Q: What does MACE-MPA-0 (machine-learned potential) give for Hf3TaC in Pm-3m?
A: The Voigt–Reuss–Hill shear modulus is 49.34 GPa, the Young's modulus (Voigt–Reuss–Hill average) is 133.6 GPa, the elastic stiffness coefficient c11 is 229.0 GPa, the elastic stiffness coefficient c12 is 114.1 GPa, the elastic stiffness coefficient c44 is 44.57 GPa and the polycrystalline Poisson's ratio ν (Hill average) is 0.354.

Task: estimate the PET-OMat-S (machine-learned potential) result for La2Cu2GeAl in P-6m2.
Answer: Voigt–Reuss–Hill shear modulus 22.44 GPa, Young's modulus (Voigt–Reuss–Hill average) 60.49 GPa, elastic stiffness coefficient c11 105.0 GPa, elastic stiffness coefficient c12 58.65 GPa, elastic stiffness coefficient c13 51.94 GPa and elastic stiffness coefficient c33 74.19 GPa

Q: What does SevenNet-l3i5 (machine-learned potential) give for Na2Li2SrP2 in R-3m?
A: The Voigt–Reuss–Hill shear modulus is 25.43 GPa, the Young's modulus (Voigt–Reuss–Hill average) is 60.92 GPa, the elastic stiffness coefficient c11 is 74.71 GPa, the elastic stiffness coefficient c12 is 15.39 GPa, the elastic stiffness coefficient c13 is 17.69 GPa and the elastic stiffness coefficient c33 is 53.91 GPa.

Q: What does SevenNet-l3i5 (machine-learned potential) give for BaCoCuP2 in I-4m2?
A: The Voigt–Reuss–Hill shear modulus is 37.18 GPa, the Young's modulus (Voigt–Reuss–Hill average) is 96.96 GPa, the elastic stiffness coefficient c11 is 157.2 GPa, the elastic stiffness coefficient c12 is 45.38 GPa, the elastic stiffness coefficient c13 is 64.38 GPa and the elastic stiffness coefficient c33 is 94.17 GPa.

Task: estimate the MACE-MPA-0 (machine-learned potential) result for CrTi2HfC4 in Cm.
Answer: Voigt–Reuss–Hill shear modulus 178.2 GPa, Young's modulus (Voigt–Reuss–Hill average) 433.2 GPa, frequency of the highest optical mode at Γ in the computed cell 702.0 cm^-1, polycrystalline Poisson's ratio ν (Hill average) 0.216, isotropic aggregate VP 8.047 km s⁻¹ and transverse acoustic velocity vT in polycrystalline form 4.845 km s⁻¹

Task: estimate the r²SCAN result for CdPbCl6 in R-3.
Answer: Voigt–Reuss–Hill shear modulus 13.66 GPa, Young's modulus (Voigt–Reuss–Hill average) 34.61 GPa, elastic stiffness coefficient c11 38.14 GPa, elastic stiffness coefficient c12 12.03 GPa and elastic stiffness coefficient c13 19.44 GPa

Q: What does LDA+U give for ordered CoPSe0.5S0.5 in P2_1?
A: The Voigt–Reuss–Hill shear modulus is 134.3 GPa, the Young's modulus (Voigt–Reuss–Hill average) is 320.1 GPa, the frequency of the highest optical mode at Γ in the computed cell is 460.0 cm^-1, the enthalpy of mixing ΔH_mix from the P213 end members CoPSe and CoPS is 15.14 meV/atom, the polycrystalline Poisson's ratio ν (Hill average) is 0.192 and the isotropic aggregate VP is 7.581 km s⁻¹.

Q: What does PET-OMat-S (machine-learned potential) give for LiSiNO in R3m?
A: The Voigt–Reuss–Hill shear modulus is 89.85 GPa, the Young's modulus (Voigt–Reuss–Hill average) is 215.6 GPa, the elastic stiffness coefficient c11 is 357.9 GPa, the elastic stiffness coefficient c12 is 75.66 GPa, the elastic stiffness coefficient c13 is 14.34 GPa and the elastic stiffness coefficient c33 is 208.6 GPa.

Q: What does SevenNet-0 (machine-learned potential) give for TiNb2RuN4 in P-3m1?
A: The Voigt–Reuss–Hill shear modulus is 94.82 GPa, the Young's modulus (Voigt–Reuss–Hill average) is 254.3 GPa, the elastic stiffness coefficient c11 is 420.3 GPa, the elastic stiffness coefficient c12 is 193.5 GPa, the elastic stiffness coefficient c13 is 201.8 GPa and the elastic stiffness coefficient c33 is 363.3 GPa.

Task: estimate the SevenNet-0 (machine-learned potential) result for Ti2TaSb in P4/mmm.
Answer: Voigt–Reuss–Hill shear modulus 26.43 GPa, Young's modulus (Voigt–Reuss–Hill average) 74.02 GPa, elastic stiffness coefficient c11 153.2 GPa, elastic stiffness coefficient c12 106.6 GPa, elastic stiffness coefficient c13 107.0 GPa and elastic stiffness coefficient c33 164.7 GPa

Task: estimate the PET-MAD-S 1.6+D3(BJ) (machine-learned potential) result for Ge3S5Se in Cm.
Answer: Voigt–Reuss–Hill shear modulus 23.10 GPa, Young's modulus (Voigt–Reuss–Hill average) 59.37 GPa and polycrystalline Poisson's ratio ν (Hill average) 0.285

Q: What does PET-OMat-S (machine-learned potential) give for Hf2V2FeRuNi2 in Pmm2 (SL with (m, n) = (1, 1))?
A: The Voigt–Reuss–Hill shear modulus is 48.06 GPa, the Young's modulus (Voigt–Reuss–Hill average) is 132.0 GPa, the polycrystalline Poisson's ratio ν (Hill average) is 0.374, the isotropic aggregate VP is 4.733 km s⁻¹, the transverse acoustic velocity vT in polycrystalline form is 2.126 km s⁻¹ and the Debye characteristic temperature from elastic data is 294.0 K.

Q: What does MACE-MPA-0 (machine-learned potential) give for La3SnN in Imm2?
A: The Voigt–Reuss–Hill shear modulus is 16.51 GPa, the Young's modulus (Voigt–Reuss–Hill average) is 43.60 GPa, the polycrystalline Poisson's ratio ν (Hill average) is 0.320, the isotropic aggregate VP is 3.117 km s⁻¹, the transverse acoustic velocity vT in polycrystalline form is 1.604 km s⁻¹ and the Debye characteristic temperature from elastic data is 175.2 K.

Task: estimate the SevenNet-0 (machine-learned potential) result for Sc6RuSe2 in P-62m.
Answer: Voigt–Reuss–Hill shear modulus 23.46 GPa, Young's modulus (Voigt–Reuss–Hill average) 64.20 GPa, elastic stiffness coefficient c11 106.1 GPa, elastic stiffness coefficient c12 67.80 GPa, elastic stiffness coefficient c13 62.71 GPa and elastic stiffness coefficient c33 136.7 GPa

Task: estimate the PET-OMat-S (machine-learned potential) result for Co4Ni2Pt3Cu in Cm.
Answer: Voigt–Reuss–Hill shear modulus 77.89 GPa, Young's modulus (Voigt–Reuss–Hill average) 206.3 GPa, frequency of the highest optical mode at Γ in the computed cell 267.2 cm^-1, enthalpy of mixing ΔH_mix from the Cm end members Co4Ni5Cu and Co4Pt5Cu -31.15 meV/atom, polycrystalline Poisson's ratio ν (Hill average) 0.324 and isotropic aggregate VP 4.754 km s⁻¹

Task: estimate the HSE06 result for TaW7 in P4/mmm.
Answer: Voigt–Reuss–Hill shear modulus 152.1 GPa, Young's modulus (Voigt–Reuss–Hill average) 393.1 GPa, elastic stiffness coefficient c11 516.3 GPa, elastic stiffness coefficient c12 240.3 GPa, elastic stiffness coefficient c13 188.9 GPa and elastic stiffness coefficient c33 563.2 GPa

Task: estimate the GGA-PBEsol result for CaAl2Si2O8 (CAS2) in P-3.
Answer: Voigt–Reuss–Hill shear modulus 46.11 GPa, Young's modulus (Voigt–Reuss–Hill average) 120.3 GPa, elastic stiffness coefficient c11 189.2 GPa, elastic stiffness coefficient c12 83.87 GPa and elastic stiffness coefficient c13 57.07 GPa
As measured, CaAl2Si2O8 (Ca-feldspar, P-1) has a Young's modulus of 99 GPa. As measured, CaAl2Si2O8 (anorthite, P-1) has a shear modulus of 39.9 GPa (single crystal, 298 K, isotropic average).

Q: What does EAM (force field) give for Ti3Ta6Mo2W in Immm?
A: The Voigt–Reuss–Hill shear modulus is 72.47 GPa, the Young's modulus (Voigt–Reuss–Hill average) is 191.8 GPa, the frequency of the highest optical mode at Γ in the computed cell is 257.9 cm^-1, the enthalpy of mixing ΔH_mix from the Immm end members TiTa2Mo and TiTa2W is -0.558 meV/atom, the polycrystalline Poisson's ratio ν (Hill average) is 0.324 and the isotropic aggregate VP is 4.639 km s⁻¹.

Task: estimate the PET-MAD-S 1.6+D3(BJ) (machine-learned potential) result for TiSn3S3Se5 in P3m1.
Answer: Voigt–Reuss–Hill shear modulus 20.74 GPa, Young's modulus (Voigt–Reuss–Hill average) 52.28 GPa, elastic stiffness coefficient c11 115.4 GPa, elastic stiffness coefficient c12 36.07 GPa, elastic stiffness coefficient c13 12.54 GPa and elastic stiffness coefficient c33 35.85 GPa

Task: estimate the MACE-MPA-0 (machine-learned potential) result for Mo2RuAl3 in P63/mmc.
Answer: Voigt–Reuss–Hill shear modulus 79.43 GPa, Young's modulus (Voigt–Reuss–Hill average) 207.9 GPa, elastic stiffness coefficient c11 264.1 GPa, elastic stiffness coefficient c12 106.6 GPa, elastic stiffness coefficient c13 141.5 GPa and elastic stiffness coefficient c33 353.7 GPa

Q: What does Stillinger-Weber (force field) give for ordered HgS0.25Te0.75 in R3m?
A: The Voigt–Reuss–Hill shear modulus is 15.88 GPa, the Young's modulus (Voigt–Reuss–Hill average) is 42.86 GPa, the elastic stiffness coefficient c11 is 71.11 GPa, the elastic stiffness coefficient c12 is 37.59 GPa, the elastic stiffness coefficient c13 is 34.13 GPa and the elastic stiffness coefficient c33 is 73.29 GPa.

Task: estimate the SevenNet-0 (machine-learned potential) result for Hf2OSe in P6_3/mmc (remark: doubtful: it relaxed to a cell whose proportions differ from the given one's by over 8%).
Answer: Voigt–Reuss–Hill shear modulus 66.25 GPa, Young's modulus (Voigt–Reuss–Hill average) 177.1 GPa, elastic stiffness coefficient c11 236.0 GPa, elastic stiffness coefficient c12 98.34 GPa, elastic stiffness coefficient c13 183.3 GPa and elastic stiffness coefficient c33 363.4 GPa

Q: What does PET-OMAD-S (machine-learned potential) give for Ti2RuAgAl2 in P-6m2?
A: The Voigt–Reuss–Hill shear modulus is 26.16 GPa, the Young's modulus (Voigt–Reuss–Hill average) is 73.87 GPa, the elastic stiffness coefficient c11 is 219.7 GPa, the elastic stiffness coefficient c12 is 141.8 GPa, the elastic stiffness coefficient c13 is 88.51 GPa and the elastic stiffness coefficient c33 is 196.0 GPa.

Task: estimate the SevenNet-l3i5 (machine-learned potential) result for IrCo11 in P-62m.
Answer: Voigt–Reuss–Hill shear modulus 74.20 GPa, Young's modulus (Voigt–Reuss–Hill average) 193.3 GPa, elastic stiffness coefficient c11 271.2 GPa, elastic stiffness coefficient c12 146.5 GPa, elastic stiffness coefficient c13 71.55 GPa and elastic stiffness coefficient c33 347.6 GPa

Task: estimate the PET-OMat-S (machine-learned potential) result for Ti2VW in Fm-3m.
Answer: Voigt–Reuss–Hill shear modulus 23.18 GPa, Young's modulus (Voigt–Reuss–Hill average) 65.87 GPa, elastic stiffness coefficient c11 165.7 GPa, elastic stiffness coefficient c12 125.0 GPa, elastic stiffness coefficient c44 25.27 GPa and polycrystalline Poisson's ratio ν (Hill average) 0.421

Task: estimate the GGA-PBEsol result for NaSbF6 (sodium hexafluoroantimonate) in R-3.
Answer: Voigt–Reuss–Hill shear modulus 7.31 GPa, Young's modulus (Voigt–Reuss–Hill average) 15.71 GPa, elastic stiffness coefficient c11 13.98 GPa, elastic stiffness coefficient c12 -4.04 GPa and elastic stiffness coefficient c13 6.90 GPa

Q: What does GGA-PBEsol give for Sc2ZnSnN4 in Pm?
A: The Voigt–Reuss–Hill shear modulus is 47.48 GPa, the Young's modulus (Voigt–Reuss–Hill average) is 127.8 GPa, the polycrystalline Poisson's ratio ν (Hill average) is 0.345, the isotropic aggregate VP is 6.354 km s⁻¹ and the transverse acoustic velocity vT in polycrystalline form is 3.087 km s⁻¹.

Q: What does r²SCAN give for MoInO4 in Cmmm?
A: The Voigt–Reuss–Hill shear modulus is 86.49 GPa, the Young's modulus (Voigt–Reuss–Hill average) is 227.8 GPa, the largest local magnetic moment (spin contribution) is 0.910 μB, the polycrystalline Poisson's ratio ν (Hill average) is 0.317, the isotropic aggregate VP is 7.161 km s⁻¹ and the transverse acoustic velocity vT in polycrystalline form is 3.708 km s⁻¹.

Task: estimate the PET-OMAD-S (machine-learned potential) result for InGa2AlP4 in I-4.
Answer: Voigt–Reuss–Hill shear modulus 38.36 GPa, Young's modulus (Voigt–Reuss–Hill average) 98.49 GPa, elastic stiffness coefficient c11 110.0 GPa, elastic stiffness coefficient c12 59.51 GPa, elastic stiffness coefficient c13 58.77 GPa and elastic stiffness coefficient c33 109.2 GPa

Task: estimate the MACE-MPA-0 (machine-learned potential) result for W5Ti3 in Pm.
Answer: Voigt–Reuss–Hill shear modulus 56.25 GPa, Young's modulus (Voigt–Reuss–Hill average) 154.4 GPa, polycrystalline Poisson's ratio ν (Hill average) 0.372, isotropic aggregate VP 4.503 km s⁻¹, transverse acoustic velocity vT in polycrystalline form 2.030 km s⁻¹ and Debye characteristic temperature from elastic data 269.6 K

Q: What does PET-OMAD-S (machine-learned potential) give for Zr3Pd4Bi4 in I-42m?
A: The Voigt–Reuss–Hill shear modulus is 30.82 GPa, the Young's modulus (Voigt–Reuss–Hill average) is 83.06 GPa, the elastic stiffness coefficient c11 is 126.4 GPa, the elastic stiffness coefficient c12 is 74.36 GPa, the elastic stiffness coefficient c13 is 73.06 GPa and the elastic stiffness coefficient c33 is 123.3 GPa.

Q: What does MACE-MPA-0 (machine-learned potential) give for CoPtRh3Al3 in P4mm?
A: The Voigt–Reuss–Hill shear modulus is 96.21 GPa, the Young's modulus (Voigt–Reuss–Hill average) is 249.3 GPa, the elastic stiffness coefficient c11 is 309.8 GPa, the elastic stiffness coefficient c12 is 135.3 GPa, the elastic stiffness coefficient c13 is 163.3 GPa and the elastic stiffness coefficient c33 is 284.1 GPa.